First-principles data

| compound | space group | functional | result |
|---|---|---|---|
| orthorhombic MgGeAsP | I2_12_12_1 | PET-OMAD-S (machine-learned potential) | cell volume 371.3 Å³; number of formula units Z 4 |
| tetragonal Li2YInO4 | I-4m2 | DFT-r2SCAN | cell volume 187.2 Å³; number of atoms in the cell 16; volume per atom 11.70 Å³ |
| tetragonal Cs2VBr4I2 | I4/mmm | SevenNet-l3i5 (machine-learned potential) | cell volume (Z = 2) 712.3 Å³ |
| monoclinic NaLiPbO3 | C2/m | DFT-r2SCAN | cell volume 288.2 Å³; number of formula units Z 4; volume per atom 12.01 Å³ |
| cubic CoPO | P2_13 | PET-OMAD-S (machine-learned potential) | cell volume (12 atoms) 122.1 Å³; volume per atom 10.18 Å³ |
| tetragonal Na2CdF2Cl2 | P4/mmm | PET-MAD-S 1.6+D3(BJ) (machine-learned potential) | cell volume (7 atoms) 162.9 Å³; volume per atom 23.27 Å³ |
| hexagonal Na2MgSn | P6_3/mmc | PET-OMat-S (machine-learned potential) | cell volume 224.6 Å³; number of atoms in the cell 8; volume per atom 28.08 Å³ |
| tetragonal Al3Sb2As | I-4m2 | DFT-PBE | cell volume (Z = 2) 334.8 Å³ |
| rhombohedral NaInO2 | R-3m | DFT-PBE | cell volume (hexagonal axes) 189.9 Å³; number of atoms in the cell 12; volume per atom 15.82 Å³ |
| monoclinic CeMg8Al | C2/m | DFT-PBE | cell volume 928.8 Å³; number of formula units Z 4; volume per atom 23.22 Å³ |
| tetragonal Zr5Li | P4/mmm | MS-PBEl | cell volume (6 atoms) 134.7 Å³; volume per atom 22.44 Å³ |
| cubic Ga8BiAs6N | F-43m | DFT-r2SCAN | cell volume (64 atoms) 1421 Å³; volume per atom 22.21 Å³ |
| orthorhombic CaMgAsI | Pmm2 | DFT-PBE | cell volume 149.2 Å³; number of atoms in the cell 4; volume per atom 37.31 Å³ |
| NiAs-type NbS | P63/mmc | r²SCAN+SOC | cell volume (Z = 2) 62.44 Å³ |
| ScMg14Zn | P4/mmm | DFT-r2SCAN | cell volume 351.2 Å³; number of formula units Z 1; volume per atom 21.95 Å³ |
| monoclinic GeP | C2/m | optB86b-vdW | cell volume 499.2 Å³; number of formula units Z 12 |
| triclinic Na6ScTa3Si6O24 | P1 | DFT-r2SCAN | cell volume 513.2 Å³; number of formula units Z 1 |
| Fe3PtPd2 | P4/mmm | PET-OMat-S (machine-learned potential) | cell volume 83.15 Å³; number of formula units Z 1 |
| monoclinic Ba4Sn2Sb5 | P2/m | DFT-PBEsol | cell volume (Z = 1) 378.1 Å³ |
| tetragonal Zr4MnBi2 | I4/mcm | DFT-r2SCAN | cell volume (28 atoms) 669.2 Å³ |
| cubic MnS2 | Fd-3m | DFT-r2SCAN | cell volume (48 atoms) 892.3 Å³; volume per atom 18.59 Å³ |
| GaAl3Sb4 | Amm2 | DFT-PBEsol | cell volume 466.5 Å³; number of formula units Z 2; volume per atom 29.16 Å³ |
| tetragonal Sc2ZrPt2 | P4/mbm | DFT-r2SCAN | cell volume (Z = 2) 197.1 Å³; volume per atom 19.71 Å³ |
| tetragonal LuScV2O8 | I-4 | DFT-r2SCAN | cell volume (24 atoms) 262.5 Å³ |
| rhombohedral MgGaTi(PO4)3 | R3c | r²SCAN+U | cell volume (hexagonal axes) 1278 Å³; number of atoms in the cell 108 |
| tetragonal Mg2ZnCdO4 | I-4 | vdW-DF-C09 | cell volume 208.4 Å³; number of formula units Z 2 |
| hexagonal Sc3SnB4 | P-6m2 | DFT-PBE | cell volume 105.3 Å³; number of formula units Z 1 |
| tetragonal Li2MgSnSe4 | I-4 | DFT-r2SCAN | cell volume 413.3 Å³; number of formula units Z 2 |
| trigonal ordered MoS0.25Se1.75 | P3m1 | optB88-vdW | cell volume (12 atoms) 251.7 Å³ |
| orthorhombic Ti3TaNi2 | Fmm2 | HSEsol | cell volume (Z = 4) 343.9 Å³ |
| monoclinic AgMn4O8 | Cm | DFT-HSE06 | cell volume (26 atoms) 275.1 Å³ |
| RbGaF3 | P4/nmm | DFT-r2SCAN | cell volume (Z = 4) 335.8 Å³ |